Simulation summary

Ru$_{4}$Ir$_{4}$Co intermetallic, thin film exposing the (100) face, approximately 8 Å thick, indexed in the ordered unit cell, with Cu on the outermost Ir sites by r2SCAN meta-GGA => net spin moment 0.38 μB/atom
CdIn$_{2}$GeSb$_{4}$ [I-42m, tetragonal] by r2SCAN+rVV10 => E$_{form}$ -0.09 eV atom⁻¹
Ag$_{2}$NiF$_{6}$ (silver nickel fluoride) [P2$_{1}$/c, monoclinic], temperature: 300 by r2SCAN meta-GGA => Γ$_{4ph}$/Γ$_{total}$ of heat-carrying phonons at 300 K (r2SCAN, BTE) 14.1 %, phonon MFP at 50% of cumulative κ$_{L}$ at 300 K from the Boltzmann transport equation with r2SCAN 6.4 nm
ScGaAlN$_{3}$ (scandium gallium aluminum nitride) [I4mm, tetragonal], pressurized to 2.5 GPa by DD-PBE0 => computed electronic band gap 1.52 eV
YTiSn intermetallic [P4/nmm, tetragonal] by r2SCAN meta-GGA => mean Bader basin volume V$_{Bader}$ of Y 18.1 Å³, mean Bader basin volume V$_{Bader}$ of Ti 16.1 Å³, mean Bader basin volume V$_{Bader}$ of Sn 38.4 Å³
orthorhombic CdP$_{2}$, O$_{P}$, on the 4a site, fractional coordinates 0.01, 0.73, 0.15 by r2SCAN with HSE06 band edges => ε(0/1+) − E$_{v}$ 1.01 eV, E$_{c}$ − ε(0/1+) 1.10 eV, ε(1−/0) − E$_{v}$ 1.02 eV, E$_{c}$ − ε(1−/0) 1.09 eV
hexagonal beryllium oxide (11-20)/rhombohedral RbSmO$_{2}$(10-14) heterointerface, fit 2 by r2SCAN+rVV10 with HSE06 band edges (remark: 4f levels left out) => valence band discontinuity ΔE$_{v}$ (positive if higher in BeO) -1.90 eV, conduction band discontinuity ΔE$_{c}$ (positive if higher in BeO) 2.81 eV
CuNiO$_{2}$ (copper nickel oxide) [C2/m, monoclinic], -1% biaxial strain parallel to (001) by N12 => net spin moment 0.25 μB/atom